First-principles data

non-crystalline Si60N13H27 (mass density 1.966 g cm⁻³) by r2SCAN+rVV10 (remark: a learned potential made the glass) => electronic dielectric constant 8.97, static dielectric constant 11.0
non-crystalline SiO1.042N0.639 by r2SCAN+rVV10 (remark: a learned potential made the glass; the cells have voids) => electronic dielectric constant 2.95, static dielectric constant 5.88
non-crystalline Si8Se78Te14 by r2SCAN+rVV10 (remark: a learned potential made the glass) => electronic dielectric constant 7.90, static dielectric constant 12.1
non-crystalline 61.3Al2O3-12.6P2O5-19.8SiO2-6.3B2O3 (mol%) by r2SCAN+rVV10 (remark: a learned potential made the glass) => electronic dielectric constant 2.54, static dielectric constant 6.48
amorphous Si77B12Zr11 oxide by r2SCAN+rVV10 (remark: a learned potential made the glass) => electronic dielectric constant 2.38, static dielectric constant 4.83
non-crystalline 45.4HfO2-33.5TiO2-8.1Al2O3-13ZrO2 (mol%) by r2SCAN+rVV10 (remark: a learned potential made the glass) => electronic dielectric constant 4.54, static dielectric constant 20.7
non-crystalline 67.5HfO2-20.5Ta2O5-12BaO (mol%) by r2SCAN+rVV10 (remark: a learned potential made the glass) => electronic dielectric constant 4.25, static dielectric constant 19.4
amorphous Si65Al35 oxynitride with 22% N by r2SCAN+rVV10 (remark: a learned potential made the glass) => electronic dielectric constant 2.80, static dielectric constant 6.36